First-principles data

NbSnSb (space group Fmmm)
functional: DFT-r2SCAN
mean ε2 over 800–2500 nm (interband only, no Drude term): 27

Y3Rh8Cu (space group R3m)
functional: DFT-r2SCAN
imaginary part of the dielectric constant due to interband transitions at 0.5 eV: 72
imaginary part of the dielectric constant due to interband transitions at 0.75 eV: 67
imaginary part of the dielectric constant due to interband transitions at 1 eV: 65
imaginary part of the dielectric constant due to interband transitions at 1.25 eV: 51
imaginary part of the dielectric constant due to interband transitions at 1.5 eV: 40
imaginary part of the dielectric constant due to interband transitions at 2 eV: 28

ordered Sn0.25Ge0.625Si0.125 (space group P3m1), +3% uniaxial strain along [0001]
functional: optPBE-vdW
strain energy: 7.952 meV/atom
uniaxial stress (tension positive): 3.156 GPa

LaNiPuS4 (space group P21/m)
functional: DFT-HSE06
theoretical electronic band gap: 0.0 eV

Cs2PaF7(20-1) surface (space group C2/c), outermost layer F, subsurface F
functional: DFT-r2SCAN
mean tensile surface stress (τ11 + τ22)/2: 0.3 N/m

CsK2AsF6 (space group P21/c)
functional: DFT-r2SCAN
energy above the convex hull: 96 meV/atom
cohesive energy per atom: 3.70 eV per atom
theoretical density: 3.40 g cm⁻³

Rh3Zn2 (space group P4/mmm)
functional: DFT-r2SCAN
(ρλ)_max (worst transport axis): 32.7 ×10⁻¹⁶ Ω m²

Al2O3–crystalline CuRu interface, interfacial oxygen 7 nm⁻²
functional: r2SCAN with HSE06 band edges
remark: a learned potential made the glass; doubtful
p-type Schottky barrier: 2.171 eV

Rb2NbCl4F2 (space group C2/m)
functional: r2SCAN+rVV10
formation energy per atom: -2.5 eV per atom

Sc2Rh2Ga (space group Immm)
functional: DFT-r2SCAN
average Sc Bader charge: 1.58 e
average Rh Bader charge: -1.56 e
average Ga Bader charge: -0.04 e

SrNiC (space group C2/m)
functional: DFT-r2SCAN
theoretical density: 4.81 g cm⁻³
energy above the lowest-energy combination of other phases: 40 meV/atom
cohesive energy per atom: 4.80 eV per atom
D(EF): 0.32 per eV per atom

SrAg2SiSe2S2 (space group C2), electrons
functional: HSE06+SOC
maximum S²σ/τ at 600 K for abs(S) ≥ 100 μV/K: 5.9 ×10¹⁰ W/(m K² s)
maximum S²σ/τ at 900 K for abs(S) ≥ 100 μV/K: 12 ×10¹⁰ W/(m K² s)

yttrium disilicide (YSi2) (space group P6/mmm), Ge-on-Si substitution, 1 in 16
functional: WC
remark: doubtful: it includes the strain energy of another functional's geometry
substitution energy: 0.1 eV

SrPdIn4 (space group Cmcm)
functional: DFT-r2SCAN
remark: metallic, and in good metals electrons carry most of the heat
Wiedemann–Franz electronic thermal conductivity at 300 K: 36 W m-1 K-1
Pugh's ductility index (B/G): 1.99
longitudinal speed of sound: 3.58 km s⁻¹
transverse wave speed cT: 1.96 km s⁻¹
average sound speed v_avg: 2.19 km s⁻¹
Debye temperature: 224 K
κL,min: 0.49 W m-1 K-1

RuAl2 (111) (Fddd)/SiO2 (101) (I-42d) interface
functional: r2SCAN+rVV10 with HSE06 band edges
VBM of the film relative to the substrate: 5.96 eV
CBM of the film relative to the substrate: -1.27 eV

arsenopyrite-type FeAsSe
functional: DFT-HSE06
theoretical Eg (direct): 1.78 eV
theoretical band gap with SOC: 1.69 eV
experiment: band gap = 0.6 eV (arsenopyrite type, ceramic, thermal gap, from data at 600-900 K, resistivity versus temperature), band gap = 0.6 eV (arsenopyrite type, ceramic, thermal gap, from resistivity at 600-900 K, resistivity vs temperature)